Calculated properties

When a substitutional K impurity at the Ba site (KBa) in Ba3AlB3O9 (R-3) is calculated with r²SCAN with HSE06 band edges (remark: further charges may be stable), the transition level above valence band (0/-1) is 1.35 eV and the transition level below conduction band (0/-1) is 4.99 eV. We ran r2SCAN meta-GGA on IrIn2O6 (P42/mnm) and found that its shear modulus is 63 GPa and its Young's modulus is 169 GPa. When a substitutional Li impurity at the Zn site (LiZn) in ZnSeO3 (Pnma) (under the most favorable growth conditions for the defect) is calculated with r²SCAN with HSE06 band edges (remark: further charges may be stable), the formation energy with Fermi level at valence band top (charge +1) is 1.94 eV, the formation energy with Fermi level at valence band top (charge 0) is 1.35 eV and the formation energy with Fermi level at valence band top (charge -1) is 2.16 eV. When R-3c LaAlO3(10-11) on P42/mnm GeO2(101) is calculated with r²SCAN+rVV10, the shortest distance across is 1.89 Å. When CoLiF6 (P-1) is calculated with r²SCAN+U shifted to the HSE06 gap, the onset of direct absorption at 1 per μm is 2.86 eV, the calculated onset above band gap is 0.06 eV, the onset of direct absorption at 10 per μm is 2.96 eV, the direct absorption at 589 nm is 0.00 per μm and the efficiency of an ideal solar cell 0.5 μm thick by direct absorption is 6.2 %. We ran r²SCAN with HSE06 band edges on Fe on Li's site in Li8N2Se (I41md) (site 4a at 0 0 0.42, in the growth that favours it most) and found that its formation energy with Fermi level at valence band top (charge +3) is -1.72 eV, its formation energy with Fermi level at valence band top (charge +2) is -1.31 eV, its formation energy with Fermi level at valence band top (charge +1) is -0.47 eV, its formation energy with Fermi level at valence band top (charge 0) is 1.15 eV and its formation energy with Fermi level at valence band top (charge -1) is 4.59 eV. When a neutral Mo antisite on the W site (MoW) (site 1 of 2) in ordered W0.8Mo0.2Si2 (Immm) (supercell of 30 atoms) is calculated with SCAN, the density of states within about 0.4 eV of the Fermi level is 0.091 states/eV per atom. We ran r2SCAN meta-GGA on VTaSi2Sb2 (P4mm) and found that its energy of formation is -0.30 eV per atom. We ran r2SCAN meta-GGA on Cd2Cu2MgSr (P-3m1) and found that its volume is 22.0 Å³ per atom. We ran r2SCAN meta-GGA on Ga3Hf2 (Fdd2) and found that its elastic constant (C44) is 78.1 GPa, its elastic constant (C55) is 77.5 GPa and its elastic constant (C66) is 59.0 GPa. When thorium(IV) phosphide (100) on silicon(100) is calculated with r²SCAN+rVV10, the shortest distance across is 2.22 Å and the interface dipole is -1.15 eV. We ran r2SCAN meta-GGA on CrCdO4 (Cmcm) and found that its mean electron mass is 2.60 electron masses. When SnGa4Sb2Te (I-42m) (300 K) is calculated with r²SCAN+rVV10, the lattice thermal conductivity is 14 W/(m K), the isotopically pure lattice thermal conductivity is 15 W/(m K), the lattice thermal conductivity in 100 nm grains is 5.8 W/(m K), the lattice thermal diffusivity is 10 mm²/s, the isochoric heat capacity is 1.37 MJ/(m³ K) and the heat capacity weighted anharmonic linewidth percent of frequency is 0.74. We ran r²SCAN with HSE06 band edges on the Au vacancy (VAu) in AuAgF4 (I4/mcm) (remark: further charges may be stable) and found that its transition level above valence band (+1/0) is 0.26 eV, its transition level below conduction band (+1/0) is 2.41 eV, its transition level above valence band (0/-1) is 1.42 eV, its transition level below conduction band (0/-1) is 1.25 eV, its transition level above valence band (-1/-2) is 2.05 eV and its transition level below conduction band (-1/-2) is 0.61 eV. We ran r2SCAN meta-GGA on TaN2 (C2/m) (no spin) and found that its volume is 15.2 Å³ per atom. We ran r²SCAN+rVV10 on Cd3CaI8 (R-3m) and found that its mean Bader charge (Ca) is 1.51 e, its mean Bader charge (Cd) is 0.90 e and its mean Bader charge (I) is -0.53 e.